First-principles data

| Formula | Symmetry | Method | Result |
|---|---|---|---|
| CsPb | #134 | r²SCAN | volume of the conventional unit cell (Z = 8) 1002 Å³; volume per atom 62.63 Å³ |
| WTi4 | C2/m | HSE06 | volume of the unit cell 167.7 Å³; number of atoms in the cell 10 |
| MnP-type ZrTe | - | r²SCAN | volume of the unit cell 198.2 Å³; number of atoms in the cell 8 |
| K₂Ca₂Si₂O₇ | #162 | r²SCAN | unit cell volume 174.7 Å³; number of atoms in the cell 13 |
| SrLa₂Cu₃Ag₃ | #189 | PBEsol | unit cell volume (Z = 1) 201.0 Å³ |
| TiV₅ | #65 | MACE-MPA-0 (machine-learned potential) | unit cell volume 166.5 Å³; number of formula units Z 2 |
| Ni2SeS | P-6m2 | r2SCAN+rVV10 | cell volume 59.60 Å³; number of formula units Z 1; volume per atom 14.90 Å³ |
| WC-type ZrS | - | WC | conventional cell volume 34.90 Å³; number of formula units Z 1; volume per atom 17.45 Å³ |
| Mn₆IrFeN₂ | #225 | PBE | unit-cell volume (40 atoms) 419.5 Å³; volume per atom 10.49 Å³ |
| Na2LiClBr2 | P3m1 | PBE | cell volume V (Z = 1) 142.8 Å³ |
| rutile NbO2 | P42/mnm | PBEsol | conventional cell volume (6 atoms) 69.83 Å³ |
| Nb2V5BeSiB4 | P4/mcc | r²SCAN | unit cell volume (Z = 4) 573.6 Å³; volume per atom 11.03 Å³ |
| Sn₃TiS₄Se₄ | #164 | vdW-DF | unit-cell volume 321.4 Å³; number of formula units Z 1 |
| WCl₃Br | #12 | MACE-MPA-0+D3(BJ) (machine-learned potential) | conventional cell volume (Z = 4) 475.0 Å³ |
| Mn6Sn2CN | P4/mmm | r²SCAN | unit cell volume (10 atoms) 138.8 Å³ |
| ThCr2Si2-type BaRh2As2 | I4/mmm | optB86b-vdW | unit cell volume (10 atoms) 211.1 Å³ |
| TiPdCuIn | #216 | PET-OMat-S (machine-learned potential) | volume of the conventional unit cell (Z = 4) 257.4 Å³; volume per atom 16.09 Å³ |
| BaFe₂Sb₄O₁₄ | #15 | MACE-MPA-0 (machine-learned potential) | unit cell volume 1289 Å³; number of formula units Z 4 |
| MnP-type PdSi | - | MACE-MPA-0 (machine-learned potential) | unit cell volume (Z = 4) 117.7 Å³; volume per atom 14.71 Å³ |
| CoZr₃Ni₂Si₃ | #156 | PBE | cell volume 151.0 Å³; number of formula units Z 1 |
| Li₄Mn₃V(PO₄)₄ | #6 | r2SCAN+U | conventional cell volume 299.3 Å³; number of formula units Z 1 |
| MoIr | R-3m | rSCAN | cell volume V (hexagonal axes) 89.17 Å³; number of formula units Z 3 |
| Pb₃Te₂Br₂ | #12 | PET-MAD-S 1.6 (machine-learned potential) | cell volume 542.4 Å³; number of formula units Z 2 |
| triclinic perovskite BiNiO₃ | - | r2SCAN+U | volume of the unit cell (20 atoms) 236.6 Å³ |
| La₄CoInBi | #63 | r²SCAN | volume of the conventional unit cell 900.5 Å³; number of atoms in the cell 28 |
| Mg₄GaSn₅ | #123 | PET-MAD-S 1.6 (machine-learned potential) | conventional cell volume (Z = 1) 231.8 Å³ |
| BiSbTe₂Cl₂ | #6 | vdW-DF3-opt2 | conventional cell volume (Z = 1) 190.2 Å³ |
| CdMnFe₄O₈ | #216 | r2SCAN+U | conventional cell volume 645.7 Å³; number of atoms in the cell 56 |
| TlBaHfTaO6 | F-43m | HSEsol | unit cell volume (Z = 4) 543.6 Å³ |
| GaAlO₃ | #167 | MACE-MPA-0 (machine-learned potential) | volume of the unit cell (hexagonal axes, Z = 6) 284.4 Å³ |
| Pb₂CdUO₆ | #14 | r²SCAN | unit cell volume 308.0 Å³; number of formula units Z 2; volume per atom 15.40 Å³ |
| Tb₃Zn₂ | #139 | r2SCAN+rVV10 | unit cell volume 241.9 Å³; number of atoms in the cell 10 |